CoPTe (space group Pca2₁) was studied in r2SCAN, where its shear modulus equals 102 GPa, its Young's modulus equals 239 GPa, its Poisson ratio equals 0.18, its density equals 7.21 g/cm³, its hydrostatic bulk modulus equals 123 GPa and its universal anisotropy index equals 0.19.

Within r2SCAN+rVV10, Gd4Sb3 (space group I-43d) is found to have a shear modulus of 37.3 GPa, a Young's modulus of 95.0 GPa, a Poisson ratio of 0.27, a density of 8.30 g/cm³, a hydrostatic bulk modulus of 69.4 GPa and a universal anisotropy index of 0.30.

Within r2SCAN+rVV10, Ta₂HgC (space group P6₃/mmc) is found to have a shear modulus of 104 GPa and a Young's modulus of 266 GPa.

CdSO4·H2O (space group P21/c) was studied in r2SCAN, where its shear modulus equals 20.5 GPa, its Young's modulus equals 52.7 GPa, its Poisson ratio equals 0.28, its density equals 3.84 g/cm³, its hydrostatic bulk modulus equals 35.9 GPa and its universal anisotropy index equals 1.5. In experiments on CdSO4·H2O (P21/c), the density is 3.79 g/cm³ (monoclinic).

Within r2SCAN, Na₃CuTa₄O₁₂ (space group R3) is found to have a shear modulus of 86 GPa and a Young's modulus of 219 GPa.

Cu₄Au₃Al (space group P4/mmm) was studied in r2SCAN, where its shear modulus equals 39 GPa and its Young's modulus equals 108 GPa.

ordered Zr₁.₇₅Ti₀.₂₅Ni (space group Imma) was studied in r2SCAN, where its shear modulus equals 28 GPa and its Young's modulus equals 79 GPa.

Er3Ag3Ga8 (space group Immm) was studied in r2SCAN, where its shear modulus equals 50.4 GPa, its Young's modulus equals 128 GPa, its Poisson ratio equals 0.27, its density equals 8.91 g/cm³, its hydrostatic bulk modulus equals 91.5 GPa and its universal anisotropy index equals 0.32.

Within r2SCAN, NaCuSe₂ (space group Cccm) is found to have a shear modulus of 18 GPa and a Young's modulus of 47 GPa.

Within r2SCAN, RbZr₂N₃ (space group P3̄m1) is found to have a shear modulus of 79 GPa and a Young's modulus of 199 GPa.

Within r2SCAN, Cs₂PbF₆ (space group P3̄m1) is found to have a shear modulus of 11.9 GPa, a Young's modulus of 30.6 GPa, a Poisson ratio of 0.29, a density of 5.45 g/cm³, a hydrostatic bulk modulus of 24.0 GPa and a universal anisotropy index of 0.25.

NiSi (space group Cmcm) was studied in r2SCAN, where its shear modulus equals 46 GPa and its Young's modulus equals 127 GPa. In experiments on NiSi (Pnma), the Young's modulus is 132 GPa (average for polycrystalline thin film).

Within r2SCAN, Sr₄Pd₃In (space group Pmm2) is found to have a shear modulus of 15.1 GPa, a Young's modulus of 40.0 GPa, a Poisson ratio of 0.32, a density of 5.50 g/cm³, a hydrostatic bulk modulus of 36.7 GPa and a universal anisotropy index of 0.24.

Within r2SCAN, Pb₈Cr₇PoO₃₂ (space group P1) is found to have a shear modulus of 19 GPa and a Young's modulus of 50 GPa.

CaScIn (space group P6₃/mmc) was studied in r2SCAN, where its shear modulus equals 36.8 GPa, its Young's modulus equals 87.9 GPa, its Poisson ratio equals 0.19, its density equals 4.16 g/cm³, its hydrostatic bulk modulus equals 46.3 GPa and its universal anisotropy index equals 0.18.

Sr₂PdPt₂ (space group Immm) was studied in r2SCAN, where its shear modulus equals 33.0 GPa, its Young's modulus equals 87.6 GPa, its Poisson ratio equals 0.33, its density equals 9.64 g/cm³, its hydrostatic bulk modulus equals 82.4 GPa and its universal anisotropy index equals 1.0.

Within r2SCAN+rVV10, Pd3Te8 (space group R-3) is found to have a shear modulus of 31.2 GPa, a Young's modulus of 81.5 GPa, a Poisson ratio of 0.31, a density of 8.04 g/cm³, a hydrostatic bulk modulus of 70.1 GPa and a universal anisotropy index of 0.12.

Within r2SCAN, Ta₃Re₂CoSi₂B (space group P6̄2m) is found to have a shear modulus of 144 GPa and a Young's modulus of 367 GPa.

C₁₀H₂₄GaN₃ (space group P1̄) was studied in r2SCAN+rVV10, where its shear modulus equals 6.5 GPa, its Young's modulus equals 16.3 GPa, its Poisson ratio equals 0.25, its density equals 1.41 g/cm³, its hydrostatic bulk modulus equals 10.4 GPa and its universal anisotropy index equals 0.67.

Within r2SCAN, Na₆P₄O₁₀·4H₂O (space group P1̄) is found to have a shear modulus of 21.4 GPa, a Young's modulus of 54.7 GPa, a Poisson ratio of 0.28, a density of 2.29 g/cm³, a hydrostatic bulk modulus of 41.2 GPa and a universal anisotropy index of 0.34.

Y₃Fe₄Al₂ (space group P1̄) was studied in r2SCAN, where its shear modulus equals 53 GPa and its Young's modulus equals 131 GPa.

Within r2SCAN, Mg3Ag2Ga2 (space group Immm) is found to have a shear modulus of 27.6 GPa, a Young's modulus of 72.5 GPa, a Poisson ratio of 0.32, a density of 5.53 g/cm³, a hydrostatic bulk modulus of 63.2 GPa and a universal anisotropy index of 0.96.